crystal, space group, functional, result
FrAuUTe₃, Cmcm, r²SCAN+rVV10, cell volume V 863.3 Å³; number of formula units Z 4
Li2SnMoO6, R-3, LDA, "conventional cell volume (hexagonal axes, 30 atoms) 305.8 Å³"
NdIO₅, C2/c, r²SCAN, unit cell volume 411.3 Å³; number of formula units Z 4
Rb2CrO4, Pnma, r²SCAN, volume of the conventional unit cell (Z = 4) 518.3 Å³
LiZn₅N₄, P-42m, r²SCAN, unit cell volume 113.2 Å³; number of formula units Z 1
full-Heusler HfNi2Sn, Fm-3m, r²SCAN, unit-cell volume (16 atoms) 241.5 Å³
SrLaAuSe₃, Pnma, r²SCAN+rVV10, cell volume 644.6 Å³; number of atoms in the cell 24
Hf2NbTi2C5, Imm2, r²SCAN, unit cell volume 226.3 Å³; number of formula units Z 2